Simulation summary

With r²SCAN, we obtain for RbCd13 [Fm-3c, cubic] a conventional cell volume (Z = 8) of 2673 Å³.
Calculations on BiInSb2S6 [R3m, rhombohedral] with DFT-LDA yield a cell volume V (hexagonal axes, Z = 3) of 682.2 Å³ and a volume per atom of 22.74 Å³.